Computed values

Crystal & Symmetry & System & Method & Result \\
\hline
Cu$_2$C$_4$N$_2$H$_4$SI$_2$ & P$\bar{1}$, triclinic & - & r2SCAN+rVV10 & calculated E$_{gap}$ 1.1 eV \\
InBiSe$_3$ & R3m, rhombohedral & Mg substituting for In (Mg$_{\mathrm{In}}$), in the growth that favours it most & r2SCAN+rVV10 with HSE06 band edges & formation energy (charge +1, Fermi level at VBM) 1.29 eV; formation energy (charge 0, Fermi level at VBM) 0.91 eV; formation energy (charge -1, Fermi level at VBM) 0.92 eV \\